Formula	Symmetry	System	Theory	Remark	Result
SnBa3O	Imma	N incorporated on the O sublattice, 1 in 6	r2SCAN	-	substitution energy E_sub 4.23 eV
Ba2H2O	Ibam	-	r2SCAN+rVV10	-	formation enthalpy -1.45 eV/atom
Rb2Cd3Br8	C2/m	-	r2SCAN+rVV10	-	average electron effective mass 0.39 m_0
PtMo5Nb6	Immm	-	r2SCAN	-	lightness in the CIE L*a*b* color space 83; a* coordinate in CIELAB color space 2; b* (CIELAB color) 6; C* 6
C4H9NO2Se	P-1	-	r2SCAN+D3(BJ)	-	cell length a 5.181 angstrom; b-axis length 5.463 angstrom; cell parameter along the c axis 11.47 angstrom; mass density 2.011 g/cm3; average nearest-neighbor distance ⟨dNN⟩ 1.152 angstrom; min. Se–1NN distance 1.468 angstrom
La3Ni4Al2	C2/m	(001) surface, ending in La over Ni	r2SCAN	-	workfunction 2.26 eV
P41212 MgAs4(100) on P-4m2 InGaSb2(100) [zincblende (110)]	-	-	r2SCAN+rVV10	-	ideal work of separation 0.453 J/m^2; minimum distance across the interface d_min 2.66 angstrom; dipole-induced potential shift at the interface -0.182 eV
YMgCN3	R3m	-	DD-r2SCANH with spin-orbit coupling	-	calculated band gap 4.91 eV
Au6AgMn	Amm2	-	r2SCAN	-	V/N 17.3 A^3/atom
amorphous C72Si21H7 at 1.979 g/cm³	-	-	r2SCAN+rVV10	a learned potential made the glass	Cahill minimum lattice thermal conductivity at 300 K 1.5 W/m-K; high-temperature limit of the Cahill-Pohl minimum thermal conductivity 2.1 W/m-K; longitudinal wave velocity 9.38 km s⁻¹; transverse sound velocity vt 5.42 km s⁻¹
SnIn7	Fm-3m	-	r2SCAN	-	calculated SOC-corrected band gap 0.00 eV
RhLaSi	P4/nmm	-	r2SCAN	-	electric field gradient Vzz at Si 0.05 ×10²¹ V/m²; EFG asymmetry parameter η at the Si site 0.00
tetragonal YOF	P4/nmm	(001) surface, ending in half a plane of F over Y, from the bulk band edges	r2SCAN	-	surface ionization potential 7.20 eV
Au5Rb	P6/mmm	-	r2SCAN	-	bulk modulus B0 86 GPa
AgI2O6	P21	-	r2SCAN	-	mean Bader basin volume V_Bader of Ag 16.3 Å3; mean Bader basin volume V_Bader of I 16.9 Å3; mean Bader basin volume V_Bader of O 15.4 Å3
SnCa5Se6	C2/m	at 600 K	r2SCAN+rVV10	-	lattice thermal conductivity (κl) along [100] 2.3 W/m-K; lattice thermal conductivity along the b axis 2.2 W/m-K; c-axis lattice thermal conductivity 2.3 W/m-K
MnCdTl2Cl6	R-3	-	r2SCAN+U+rVV10 shifted to the HSE06 gap	-	long-wavelength index of refraction 1.97; electronic contribution to the dielectric constant 3.87; index of refraction at 589 nm 2.02; static electronic birefringence 0.024; refractive-index anisotropy at 589 nm 0.026; Abbe number Vd 27
Ba2ZnIrO6	Fm-3m	-	r2SCAN shifted to the HSE06 gap	-	long-wavelength index of refraction 2.51; electronic contribution to the dielectric constant 6.32; index of refraction at 589 nm 3.08; direct optical absorption onset E_onset at 1 μm⁻¹ 2.19 eV; calculated onset energy in excess of the band gap Eg 0.39 eV; direct optical absorption onset E_onset at 10 μm⁻¹ 2.28 eV
Zn2VO3(PO4)	Cm	holes	r2SCAN + spin-orbit coupling	-	largest ratio of power factor to scattering time at 300 K 6.6 ×10¹⁰ W/(m K² s); largest ratio of power factor to scattering time at 600 K 15 ×10¹⁰ W/(m K² s); largest ratio of power factor to scattering time at 900 K 22 ×10¹⁰ W/(m K² s)
GaInCu2O4	P-3m1	at 600 K	r2SCAN	-	median group velocity vg of the heat carriers in the most thermally resistive direction 2.0 km s⁻¹; median lifetime of heat-carrying phonons along the direction of lowest thermal conductivity 6.4 ps
Pd2Rh	Immm	-	r2SCAN	-	energy width ΔE of the hyperbolic window 0.00 eV; avg. Im ε_inter for λ from 800 to 2500 nm 65
Mo9Ti2Ta	Immm	-	vdW-DF-C09	-	density of states within about 0.4 eV of the Fermi energy 0.630 states/eV per atom
C12H8CoN10	C2/m	-	r2SCAN+rVV10	-	local magnetic moment on Co 0.93 μ_B
ZrSiO4	I41/amd	B on Si's site	the study of a defect (r2SCAN, against HSE06's band edges, with one trapped carrier's self-interaction removed)	-	defect formation energy at mid-gap under the most favorable growth conditions 0.04 eV
melt-quenched amorphous Si–La–Zr–O–N (18.9 at.% Si, 14.8 at.% La, 4.2 at.% Zr, 49.7 at.% O and 12.4 at.% N)	-	-	r2SCAN+rVV10	a learned potential made the glass	ρ 4.67 g/cm3
Na2SrUF8	I-4m2	-	r2SCAN+U	-	energy separation to the next valence band of the same spin 0.03 eV
FeLa2Si	R3m	-	r2SCAN+rVV10	-	formation enthalpy -0.29 eV/atom
Ru2MgO6	P321	at 600 K	r2SCAN	-	phonon thermal conductivity in the a direction inside one 100 nm grain 5.0 W/m-K; κL along b in a single 100 nm grain 5.0 W/m-K; single-grain lattice thermal conductivity κl (c axis, 100 nm grain) 6.3 W/m-K
SnCu2Ni5	I4/mmm	-	PBEsol+SOC	-	density of states within about 0.2 eV of the Fermi energy 0.926 states/eV per atom
RhLa2CaO6	R-3	-	PBEsol+DMFT	-	maximum PM-phase persistent d-shell moment 0.807 μ_B; highest instantaneous on-site magnetic moment of the d electrons 1.405 μ_B
KBBF (KBe2(BO3)F2)	R-3c	-	r2SCAN	-	single-crystal elastic constant C11 240 GPa; single-crystal elastic constant C12 65.5 GPa; single-crystal elastic constant C13 19.3 GPa; single-crystal elastic constant C33 28.5 GPa; single-crystal elastic constant C44 21.9 GPa; single-crystal elastic constant C14 -6.6 GPa
AlCdAgTe3	Cm	holes	r2SCAN + spin-orbit coupling	The undoped crystal's own electrons and holes change the coefficient by 10 μV/K or more up to 10¹⁸ per cm³ at 900 K, and the second set's often at heavier doping and lower temperature too. Those values hang on the gap, and on giving electrons and holes the same relaxation time. r2SCAN usually makes a gap too narrow. HSE06 gives these bands a gap of 1.22 eV	S at carrier concentration 1e+18 cm⁻³ and T = 600 K 586 μV/K; S at carrier concentration 1e+19 cm⁻³ and T = 600 K 390 μV/K; S at carrier concentration 1e+20 cm⁻³ and T = 600 K 200 μV/K; S at carrier concentration 1e+21 cm⁻³ and T = 600 K 48 μV/K